{"formula": "Al₂Os", "sg": "I4/mmm", "xc": "PET-OMAD-S (machine-learned potential)", "volume of the conventional unit cell [Å³]": 82.70, "number of formula units Z": 2}
{"formula": "HgMgSe₂", "sg": "Pmn2₁", "xc": "mBEEF", "unit cell volume (8 atoms) [Å³]": 222.2}
{"formula": "Ag₂KPS₄", "sg": "I222", "xc": "DFT-PBE", "unit cell volume (16 atoms) [Å³]": 374.8, "volume per atom [Å³]": 23.43}
{"formula": "Au4PdIn", "sg": "C2/m", "xc": "DFT-r2SCAN", "cell volume V [Å³]": 210.6, "number of atoms in the cell": 12}